Computed values

Calculations on 1T-platinum ditelluride with r²SCAN+D4 yield a conventional cell volume (Z = 1) of 75.45 Å³. With r²SCAN+rVV10, we obtain for Cu2Bi2Pb2O4TeSe (P4mm) a unit-cell volume (12 atoms) of 223.9 Å³. With r²SCAN, we obtain for VRhGa2 (P21) a unit cell volume (Z = 2) of 116.2 Å³. Calculations on Bi2Sb2S3Te3 (Cm) with PET-OMAD-S+D3(BJ) (machine-learned potential) yield a volume of the conventional unit cell of 538.6 Å³ and a number of formula units Z of 2. With SevenNet-0+D3(BJ) (machine-learned potential), we obtain for Mg2As2O7 (magnesium diarsenate) (P-1) a unit cell volume of 265.3 Å³, a number of formula units Z of 2 and a volume per atom of 12.06 Å³. With SCAN, we obtain for Al (aluminium) a unit cell volume of 64.52 Å³, a number of atoms in the cell of 4 and a volume per atom of 16.13 Å³. With PBEsol, we obtain for NbSi2 (niobium disilicide) (P6/mmm) a volume of the conventional unit cell (Z = 1) of 43.37 Å³ and a volume per atom of 14.46 Å³. Calculations on PtSi4 (P4/nbm) with PBE yield a unit cell volume of 152.6 Å³ and a number of formula units Z of 2. With r²SCAN, we obtain for Al2Mg21Ba6 (I4/mmm) a cell volume V (Z = 2) of 1702 Å³. With r²SCANh, we obtain for AlNb2 (P-3m1) a unit cell volume (3 atoms) of 51.90 Å³. Calculations on PdNiRh4Zr2 (Cmmm) with r²SCAN yield a conventional cell volume (Z = 2) of 239.7 Å³. Calculations on Sr2PdAuZn2 (Pmc21) with r²SCAN+D3(BJ) yield a volume of the conventional unit cell of 268.4 Å³, a number of atoms in the cell of 12 and a volume per atom of 22.37 Å³. With r²SCAN, we obtain for Y3TaO7 (C2221) a volume of the conventional unit cell (Z = 4) of 585.2 Å³. Calculations on SnAgSc (P-62m) with PBEsol yield a conventional cell volume (9 atoms) of 185.9 Å³. With r²SCAN, we obtain for GaAlZnNiSc4 (R3m) a unit cell volume (hexagonal axes, Z = 3) of 435.8 Å³. With rVV10, we obtain for TiSnO3 (P21/m) a cell volume of 149.2 Å³ and a number of formula units Z of 2.